Crystal  Space group  System  Functional  Remark  Result
C2ZnN2S2  C2/m  pressure: 0.5 GPa  r²SCAN+D3(BJ)  -  calculated direct band gap 2.502 eV
Ni2Cu4Al  R3m  (11-20) surface, 3.8 Å film  r²SCAN  doubtful  spin polarisation near the Fermi level -35.50 %
PbZrO3  Cm  -  r²SCAN  -  energy separation ΔE to the next valence band 0.08 eV
GaN  -  Cd_Ga–Zn_Ga pair  HSE06  -  total magnetization for charge state q = 0 2 μ_B; total magnetization for charge state q = -1 1 μ_B; total magnetization for charge state q = -2 0 μ_B
C13H15IO4  P1  -  r²SCAN+rVV10  -  E_form -0.23 eV/atom
PrScSi  I4/mmm  -  r²SCAN  -  bulk modulus K 70 GPa
ScNi6Ge6  P6/mmm  -  r²SCAN  -  E_form -0.36 eV/atom
Ag3MoBr2Cl6  C2/m  -  r²SCAN+U+rVV10  -  shortest Mo–Cl distance 2.43 Å; shortest Ag–Br distance 2.60 Å; shortest Ag–Cl distance 2.71 Å
AgZn2GaSe4  I-42m  Al_Zn defect, at the chemical potential limit most favorable to the defect  r²SCAN with HSE06 band edges  -  energy of defect formation with the Fermi level at the gap centre 0.19 eV
Sr2CaNbO6  P2_1/c  -  r²SCAN  -  shear modulus 54.8 GPa; Young's modulus E 142 GPa; ν 0.29; mass density 4.68 g/cm3; bulk modulus 115 GPa; A^U 0.17
monolayer bismuth oxyiodide contacted by copper(110)  -  -  r²SCAN+rVV10  -  work of separation without relaxation 0.637 J/m2; height of the monolayer above the substrate surface 2.483 Å; WF of the contact 4.438 eV
MgSc3S4  I4/mmm  -  r²SCAN  -  shear modulus 60.8 GPa; Young's modulus E 151 GPa; ν 0.25; mass density 3.37 g/cm3; bulk modulus 99.1 GPa; A^U 0.76
Ti4CrC5  I4/m  -  r²SCAN  -  E_form -0.74 eV/atom
LiPbCl3  Cmcm  -  r²SCAN  -  E_form -1.66 eV/atom
LiLaEuS3  C2/m  -  r²SCAN  -  zz component of the Li electric-field-gradient tensor in its principal axis system -0.12 ×10²¹ V/m²; Li quadrupolar asymmetry parameter η_Q 0.21; Li quadrupolar coupling constant C_Q (absolute value) 0.117 MHz; highest ν_NQR(Li) 0.059 MHz; zz component of the La electric-field-gradient tensor in its principal axis system -0.77 ×10²¹ V/m²; La quadrupolar asymmetry parameter η_Q 0.71
Y3Ni6Al2  Im-3m  -  r²SCAN  -  electron-phonon coupling parameter λ_ep 0.29; relative contribution of the three lowest phonon branches to λ 7 %; superconducting transition temperature 0.00 K; superconducting Tc from anisotropic theory 0.00 K; γ (with electron-phonon mass enhancement) 17 mJ/(K² mol of formula units); N(E_F) for both spins 0.51 per eV per atom
delafossite CuInO2  R-3m  interstitial Cu  r²SCAN with HSE06 band edges  -  donor level (+1/0) above E_v 1.59 eV; donor level (+1/0) below E_c 0.10 eV
MgCdTe2  Cm  Te_Cd defect, at (0.75, 0, 0.25) on Wyckoff site 2a, growth optimized to form this defect  r²SCAN+rVV10 with HSE06 band edges  -  E_form at the VBM (q = +2) 0.76 eV; E_form at the VBM (q = +1) 1.04 eV; E_form at the VBM (q = 0) 1.75 eV; E_form at the VBM (q = -1) 3.34 eV; E_form at the VBM (q = -2) 4.98 eV
ScSnH  Pnma  -  r²SCAN  -  bulk modulus K 60 GPa
MgB12C2  Imma  v_C defect  DD-RSH-CAM  -  double donor level (+2/+1) above E_v 0.36 eV; double donor level (+2/+1) below E_c 2.70 eV; donor level (+1/0) above E_v 0.81 eV; donor level (+1/0) below E_c 2.25 eV; acceptor level (0/-1) above E_v 1.66 eV; acceptor level (0/-1) below E_c 1.41 eV
Na3Bi2SbS6  C2/m  antimony-121 Mössbauer spectra  r²SCAN  -  isomer shift at Sb nuclei (InSb standard) -9.20 mm/s; Sb quadrupole coupling constant -0.60 mm/s; zz component of the Sb electric-field-gradient tensor in its principal axis system 1.38 ×10²¹ V/m²; Sb quadrupolar asymmetry parameter η_Q 0.48
Zn2Al3CrO8  R-3m  -  GW (G₀W₀@r²SCAN)  -  calculated VBM–CBM gap 5.09 eV
CsLiCdO2  C2/m  -  HSE06  -  calculated minimum direct band gap 2.99 eV; calculated fundamental gap including spin–orbit effects 2.90 eV
Cu2CdSiSe2S2  C2  at 300 K  r²SCAN  -  cutoff frequency for 50% of the phonon heat transport 28 cm^-1; cutoff frequency for 90% of the phonon heat transport 56 cm^-1
BaPtSb  P-6m2  (0001)-oriented surface, outermost layer half a layer of Ba, subsurface PtSb  r²SCAN+rVV10  -  change in distance of the outermost Ba atoms from the slab midplane on relaxation -0.48 Å
YPd2Al  P6_3/mmc  -  HSE06  -  E_form -1.10 eV/atom
Mg8SSe7  P3m1  -4.5% biaxial strain parallel to (0001), zero out-of-plane strain  PBEsol  -  directional harmonic mean hole mass ⟨1/m_h*⟩⁻¹ 0.711 m_0; E_strained − E_unstrained 40.21 meV atom⁻¹; ⟨σ_∥⟩ (tension positive) -6.032 GPa
Fr3Hg2Cl2F5  I4/mmm  -  r²SCAN+rVV10  -  conduction-band effective mass 0.45 m_0
lanthanum hexaboride (111) (Pm-3m)/titanium(0001) (P6_3/mmc)  -  -  r²SCAN+rVV10  -  interface separation energy 4.08 J/m2; shortest nearest-neighbor distance across the interface 2.40 Å; work function difference (LaB6 minus Ti) -0.784 eV
PbRuO3  P21/m  at 8 GPa  LDA  doubtful  conduction-band effective mass 2.18 m_0
Mg6PtAu5  Immm  -  r²SCAN  -  unscreened Drude plasma energy 7.98 eV; smallest eigenvalue of the unscreened plasma frequency tensor 7.81 eV; lowest plasmon excitation energy 14.33 eV; LSPR quality factor −ε′/ε″ (λ = 633 nm) 2.0; solar-weighted absorptance of an optically thick sample 16 %; light transmittance τ_v of a 10 nm layer 25 %
BaSiF6  R-3m  +1% uniaxial strain along [0001]  LDA  -  calculated direct band gap 7.775 eV